Simulation summary

Sc2SeS (R-3m) / PBEsol / volume of the conventional unit cell (hexagonal axes, 12 atoms) 220.1 Å³
AuGaTe2 (P4/nmm, #129) / MACE-MPA-0 (machine-learned potential) / unit cell volume (8 atoms) 200.8 Å³
C2La2SiSnY4 (I4/mmm, #139) / r2SCAN / unit-cell volume 491.5 Å³ / number of formula units Z 2
F2NaO2 (C2/m, #12) / AM05 / volume of the unit cell (10 atoms) 142.3 Å³
Bi2GeRb4Sb2Sn3 (Cm, #8) / HISS / volume of the unit cell 922.0 Å³ / number of formula units Z 2 / volume per atom 38.42 Å³
C2HfZr (P4/mmm, #123) / PBE / unit cell volume 51.21 Å³ / number of formula units Z 1 / volume per atom 12.80 Å³
Ba3LaZn4 (P4/mmm, #123) / r2SCAN / cell volume V (Z = 1) 254.0 Å³ / volume per atom 31.75 Å³
F2OTe (P1, #1) / optB86b-vdW (remark: doubtful: it relaxed to a cell whose proportions differ from the given one's by over 8%) / cell volume V 59.60 Å³ / number of formula units Z 1 / volume per atom 14.90 Å³
GePd3Si2Ti3 (P-62m, #189) / r2SCAN / cell volume V 135.7 Å³ / number of atoms in the cell 9
NiRu2Sc3 (Cmmm, #65) / r²SCAN+rVV10 / cell volume 190.6 Å³ / number of atoms in the cell 12
CuO3Sn (Pnma, #62) / r2SCAN / conventional cell volume 219.6 Å³ / number of formula units Z 4
GaNiZr (P-62m, #189) / PBE / unit-cell volume 142.7 Å³ / number of atoms in the cell 9
MgAg2HfSe4 (I-4) / r2SCAN / conventional cell volume (16 atoms) 436.2 Å³ / volume per atom 27.26 Å³
K2NbO6Ta (P4/mmm, #123) / SevenNet-l3i5 (machine-learned potential) / cell volume V 132.2 Å³ / number of atoms in the cell 10 / volume per atom 13.22 Å³
FeIr5MnZr (I4mm, #107) / r2SCAN / cell volume V (16 atoms) 231.8 Å³
CaBePH (P3m1) / PBEsol / unit cell volume 52.20 Å³ / number of formula units Z 1